DFT results

compound, symmetry, theory, Sommerfeld coefficient [mJ/(mol K²)]
LaLuHg2, Fm-3m, PBEsol with the coupling to phonons, 16.24
In1 Na1 Pb6, "Fm3̄m, No. 225", PBEsol with the coupling to phonons, 15.12
Sn1 Th1, "Fm3̄m, No. 225", PBEsol with the coupling to phonons, 1.67
B2 Ir3 La1, "P6/mmm, No. 191", PBEsol with the coupling to phonons, 7.80
NaIr2Si2, I4/mmm, PBEsol with the coupling to phonons, 8.25
Au1 Ba2 Pt1 Sb2, "P6̄m2, No. 187", PBEsol with the coupling to phonons, 7.71
La4 Pt1 Zn1, "Pmn2₁, No. 31", PBEsol with the coupling to phonons, 33.05
Al4 Cu1 La1 Si2, "P4/mmm, No. 123", PBEsol with the coupling to phonons, 12.70
Bi1 H1 In1 Mg1, "P4/nmm, No. 129", PBEsol with the coupling to phonons, 4.99
Li3 Mg1 Si2, "R3m, No. 160", PBEsol with the coupling to phonons, 3.65
Al2 Ge2 Sr3, "Immm, No. 71", PBEsol with the coupling to phonons, 5.75
Sn5 Sr1, "Immm, No. 71", PBEsol with the coupling to phonons, 11.03
ScBeSi, P63/mmc, PBEsol with the coupling to phonons, 5.19
half-Heusler MgNiBi, "F4̄3m, No. 216", PBEsol with the coupling to phonons, 4.31
Nb2 Re1 Tc1, "Fm3̄m, No. 225", PBEsol with the coupling to phonons, 3.08
AlB2-type thorium disilicide, -, PBEsol with the coupling to phonons, 4.57